## tetragonal ScPt5Al2 in I4/mmm, tetragonal
DFT-r2SCAN results
shear modulus: 88.9 GPa
Young's modulus: 234 GPa
Poisson ratio: 0.31
density: 14.8 g/cm³
hydrostatic bulk modulus: 210 GPa
universal anisotropy index: 0.34

## cubic RhSbTe in P213, cubic, (111) facet
DFT-r2SCAN results
remark: may be polar
surface energy: 1.13 J/m2